First-principles data

When Rb3Re2NCl10 (I4/mmm) is calculated with r²SCAN+rVV10, the DOS effective mass m_d* of the conduction band is 3.9 m₀, the effective density of states in the conduction band at 300 K is 2e+20 per cm³, the spacing of the two lowest conduction bands in the spin channel of the CBM is 0.02 eV, the m_h is 14 m₀, the hole DOS mass m_dh is 9.2 m₀ and the effective density of states in the valence band at 300 K is 7.1e+20 per cm³.